{"compound": "In4PAs2Sb", "space_group": "Cm", "method": "PBE+D3(BJ)", "cell volume V [Å³]": 472.7, "number of formula units Z": 2}
{"compound": "NbVN2", "space_group": "P3m1", "method": "r2SCAN", "unit cell volume [Å³]": 47.25, "number of atoms in the cell": 4}
{"compound": "NbMnCo4", "space_group": "F-43m", "method": "r2SCAN", "cell volume V [Å³]": 297.4, "number of atoms in the cell": 24, "volume per atom [Å³]": 12.39}
{"compound": "Ru-Ga-Sn compound Ru6Ga5Sn", "space_group": "Cmmm", "method": "r2SCAN", "unit cell volume [Å³]": 336.4, "number of formula units Z": 2}
{"compound": "MoAs2 (molybdenum diarsenide)", "space_group": "P21", "method": "PBEsol", "unit cell volume (Z = 2) [Å³]": 100.1}
{"compound": "potassium lithium telluride (KLiTe)", "space_group": "P4/nmm", "method": "PBEsol", "conventional cell volume [Å³]": 174.3, "number of atoms in the cell": 6}
{"compound": "magnesium zinc cadmium selenide (Mg2Zn3CdSe6)", "space_group": "P1", "method": "r2SCAN", "unit cell volume [Å³]": 298.5, "number of atoms in the cell": 12}
{"compound": "magnesium bismuth iodide (Mg2BiI)", "space_group": "P3m1", "method": "r2SCAN+rVV10", "conventional cell volume (4 atoms) [Å³]": 127.1}
{"compound": "rock-salt GeSe", "space_group": "Fm-3m", "method": "PBEsol", "unit cell volume [Å³]": 171.3, "number of atoms in the cell": 8, "volume per atom [Å³]": 21.41}
{"compound": "LaGaO3 (lanthanum gallate)", "space_group": "Imma", "method": "PBEsol", "cell volume V [Å³]": 233.8, "number of formula units Z": 4}
{"compound": "sodium magnesium hydride (Na2MgH4)", "space_group": "I4/mmm", "method": "AM05", "cell volume (Z = 2) [Å³]": 178.2}
{"compound": "sodium strontium uranium telluride (NaSrUTe3)", "space_group": "C2/m", "method": "PBE", "cell volume V [Å³]": 825.8, "number of atoms in the cell": 24}
{"compound": "In3AlP3Bi", "space_group": "Cm", "method": "r2SCAN+D3(BJ)", "unit-cell volume (16 atoms) [Å³]": 424.7, "volume per atom [Å³]": 26.54}
{"compound": "W4Sn2Te7SSe4", "space_group": "P1", "method": "rev-vdW-DF2", "unit-cell volume [Å³]": 463.6, "number of formula units Z": 1}
{"compound": "NdAsTe", "space_group": "I4/mmm", "method": "PBE", "volume of the conventional unit cell [Å³]": 326.5, "number of atoms in the cell": 12}
{"compound": "HfTiNbRuN4", "space_group": "P2/m", "method": "PBE", "conventional cell volume (8 atoms) [Å³]": 85.50}
{"compound": "SrSiF", "space_group": "R-3m", "method": "r2SCAN", "volume of the conventional unit cell (hexagonal axes, 18 atoms) [Å³]": 361.3, "volume per atom [Å³]": 20.07}
{"compound": "thallium cerium uranium oxide (Tl2CeUO6)", "space_group": "Fm-3m", "method": "r2SCAN", "unit-cell volume (40 atoms) [Å³]": 658.8, "volume per atom [Å³]": 16.47}
{"compound": "MgCuZn", "space_group": "Imma", "method": "r2SCAN", "conventional cell volume (Z = 4) [Å³]": 178.2}
{"compound": "Pb5Zr2Ti3O15", "space_group": "Amm2", "method": "HSE06", "cell volume V [Å³]": 679.5, "number of atoms in the cell": 50, "volume per atom [Å³]": 13.59}
{"compound": "Ti3CN2", "space_group": "I4/mmm", "method": "r2SCAN", "unit cell volume (Z = 2) [Å³]": 116.2}
{"compound": "WP", "space_group": "P-6m2", "method": "PBEsol", "unit cell volume [Å³]": 28.56, "number of atoms in the cell": 2}
{"compound": "stannite-type copper cadmium tin selenide", "method": "PET-OMat-S+D3(BJ) (machine-learned potential)", "volume of the unit cell (Z = 2) [Å³]": 388.1}
{"compound": "cerium nickel rhodium arsenide (CeNiRhAs2)", "space_group": "P4/nmm", "method": "r2SCAN", "unit-cell volume [Å³]": 175.7, "number of formula units Z": 2}